First-principles data

The (001) surface of Cs3AsSe4 [Pnma] (ending in Se over 2 Cs, from the bulk band edges) was studied in r2SCAN+rVV10, where its E_vac − E_VBM equals 4.27 eV.